CaLu2ZrS6 (C2/m); DFT (r2SCAN); magnetic moment 0.0 μB per atom
arsenopyrite-type FeAsTe; DFT (r2SCAN); magnetic moment 0.0 μB per atom
Ti<sub>5</sub>Rh<sub>6</sub>Sn (Immm); DFT (r2SCAN); magnetic moment 0.0 μB per atom
BaCd<sub>18</sub>Zn<sub>17</sub>Se<sub>36</sub> (I-42m); r2SCANh; magnetic moment 0.0 μB per atom
CsCaTiCl<sub>6</sub> (C2); r2SCAN+U+rVV10; magnetic moment 0.1 μB per atom
V<sub>3</sub>Fe<sub>2</sub>Al<sub>2</sub> (R-3m); DFT (r2SCAN); magnetic moment 0.0 μB per atom
PtTe2 (P-3m1); r2SCAN+rVV10; magnetic moment 0.0 μB per atom
V<sub>2</sub>Pd<sub>13</sub> (P-1); DFT (r2SCAN); magnetic moment 0.0 μB per atom
AlVO(BO<sub>3</sub>) (P2<sub>1</sub>/c); r2SCAN+U; magnetic moment 0.0 μB per atom
PuRuSb (P-62m); DFT (r2SCAN); magnetic moment 1.5 μB per atom
Y3Fe5O12 (Ia-3d); rev-vdW-DF2; magnetic moment 0.2 μB per atom; vs measured: saturation moment per atom 0.251 μB (garnet, 0 K)
gallium(II) sulfide (GaS) (Pnma); DFT (r2SCAN); magnetic moment 0.0 μB per atom